Computed values

Calculations on Cs2SrEuBi2 (space group P-4m2) with r²SCAN+rVV10 yield a total magnetic moment per atom of 0.00 Bohr magnetons per atom.
With G0W0@r²SCAN (with r²SCAN's spin-orbit coupling added), we obtain for monoclinic strontium zinc tungstate (space group P2$_{1}$/c, #14) a calculated minimum direct band gap (G0W0+SOC) of 5.01 eV and a calculated E$_{g}$,dir − E$_{g}$ (G0W0+SOC) of 0.10 eV.